Computed values

At the DFT-r2SCAN level, orthorhombic Ti3Mo2Tc2 in Cmcm, orthorhombic shows a formation energy from the elements of -0.35 eV atom⁻¹.
According to DFT-HSE06, rhombohedral LiSc(CO3)2 in R-3, rhombohedral has a computed minimum direct energy gap of 6.18 eV and a computed E_g (with SOC) of 6.00 eV.
In the lab, BaGeS3 (orthorhombic) shows a density of 3.8 g/cm³. At the r2SCAN+rVV10 level, monoclinic BaGeS3 in C2/m, monoclinic shows an energy above hull (E_hull) of 30 meV/atom, a cohesive energy of 4.42 eV atom⁻¹ and a density ρ of 3.94 g/cm3.
According to DFT-r2SCAN, Gd5Pt3 in P63/mcm has a relative change in cell parameter a (%) for a relative volume change of 1% of 0.16 and a percent c-axis strain at 1% volumetric strain of 0.68.
According to r2SCAN and HSE06, monoclinic AgIrF5 in C2/c, monoclinic has an ε(0) of 5.0.
At the r2SCAN+rVV10 level, TiC (100) [Fm-3m]/InGaZnO4 (11-20) [R3m] shows a shortest film–substrate distance of 2.00 Å and an interface dipole of -0.0657 eV.
At the DFT-r2SCAN level, CoPt3 in P4/mmm shows a rigidity modulus of 96.8 GPa, a Young's modulus (Y) of 257 GPa, a lateral contraction ratio ν of 0.33, a density ρ of 18.7 g/cm3, a bulk modulus under hydrostatic loading of 252 GPa and a Ranganathan–Ostoja-Starzewski anisotropy index of 0.66.
According to MACE-MPA-0 (machine-learned potential), orthorhombic Ti4Ge3O in Cmmm, orthorhombic (remark: doubtful: it relaxed to a cell whose proportions differ from the given one's by over 8%) has a bulk modulus of 109 GPa.
At the DFT-r2SCAN level, monoclinic Ca2CuGe2 in C2/m, monoclinic (remark: metallic, and in good metals electrons carry most of the heat) shows an electronic thermal conductivity κ_e at room temperature estimated using the Wiedemann-Franz law of 24 W/m-K, a ratio of bulk modulus to shear modulus of 1.38, a longitudinal elastic wave velocity (v_l) of 5.16 km s⁻¹, a transverse wave speed c_T of 3.13 km s⁻¹, a v_m of 3.46 km s⁻¹, a Debye temperature (Θ_D) of 372 K and a glass limit of κ_lat of 0.83 W/m-K.
At the HSE06+SOC level, holes in γ-PdCl2 in P21/c shows a Seebeck coefficient S at T = 600 K and doping concentration 1e+18 cm⁻³ of 661 μV K⁻¹, a Seebeck coefficient S at T = 600 K and doping concentration 1e+19 cm⁻³ of 464 μV K⁻¹, a Seebeck coefficient S at T = 600 K and doping concentration 1e+20 cm⁻³ of 273 μV K⁻¹ and a Seebeck coefficient S at T = 600 K and doping concentration 1e+21 cm⁻³ of 132 μV K⁻¹.
At the DFT-HSE06 level, monoclinic Sr3Cr2HfO9 in C2, monoclinic shows a computed band-gap energy of 2.43 eV.
At the r2SCAN+rVV10 level, orthorhombic Y5As4Te in Immm, orthorhombic shows an occupation n_4d per Y atom of 2.0, an occupation n_4s per As atom of 1.5, a mean energy of the filled arsenic 4s states measured from the Fermi level of -11.01 eV, an occupation n_4p per As atom of 4.0, a mean energy of the filled arsenic 4p states measured from the Fermi level of -2.93 eV and an occupation n_5s per Te atom of 1.6.